DFT results

| formula | symmetry | theory | result |
|---|---|---|---|
| tetragonal InZn2La3 | P4/mmm | r²SCAN | magnitude of e²qQ/h at the In site 164 MHz; highest-frequency In NQR line 27.3 MHz |
| tetragonal V4TaSb4 | I4/m | r²SCAN | magnitude of e²qQ/h at the V site 3.29 MHz; highest-frequency V NQR line 0.653 MHz; Vzz(Sb) -14.9 ×10²¹ V/m²; EFG asymmetry parameter η at the Sb site 0.58; magnitude of e²qQ/h at the Sb site 196 MHz; highest-frequency Sb NQR line 55.5 MHz |
| trigonal LaCa7N3 | P3m1 | r2SCAN+rVV10 | magnitude of e²qQ/h at the N site 0.557 MHz; highest-frequency N NQR line 0.428 MHz |
| tetragonal Zn2Ni5Ta | I4/mmm | r²SCAN | magnitude of e²qQ/h at the Zn site 5.70 MHz; highest-frequency Zn NQR line 1.71 MHz |
| tetragonal Sn3Ni4MgSr2 | P-4m2 | r²SCAN | magnitude of e²qQ/h at the Mg site 4.86 MHz; highest-frequency Mg NQR line 1.46 MHz |
| hexagonal MnZrC | P-62m | r²SCAN | magnitude of e²qQ/h at the Mn site 6.69 MHz; highest-frequency Mn NQR line 1.89 MHz |
| Ba2PdPt3Al4 | P-4m2 | r²SCAN | magnitude of e²qQ/h at the Pd site 199 MHz; highest-frequency Pd NQR line 59.8 MHz |
| monoclinic Pd4MgSb | C2/m | r²SCAN | magnitude of e²qQ/h at the Sb site 52.5 MHz; highest-frequency Sb NQR line 15.6 MHz |
| tetragonal Sc2K2Sb2O | I4/mmm | r2SCAN+rVV10 | magnitude of e²qQ/h at the Sc site 10.6 MHz; highest-frequency Sc NQR line 2.06 MHz; Vzz(Sb) 0.98 ×10²¹ V/m²; EFG asymmetry parameter η at the Sb site 0.00; magnitude of e²qQ/h at the Sb site 12.8 MHz; highest-frequency Sb NQR line 3.85 MHz |
| cubic CuTa5S | F-43m | r²SCAN | magnitude of e²qQ/h at the S site 3.14 MHz; highest-frequency S NQR line 1.57 MHz |
| trigonal Mo2AgAcO8 | P-3m1 | r²SCAN | magnitude of e²qQ/h at the Mo site 0.712 MHz; highest-frequency Mo NQR line 0.214 MHz |
| orthorhombic TiAlCuS4 | Imma | r²SCAN | magnitude of e²qQ/h at the Al site 4.61 MHz; highest-frequency Al NQR line 1.35 MHz; Vzz(Ti) 1.10 ×10²¹ V/m²; EFG asymmetry parameter η at the Ti site 0.78; magnitude of e²qQ/h at the Ti site 6.58 MHz; highest-frequency Ti NQR line 1.32 MHz |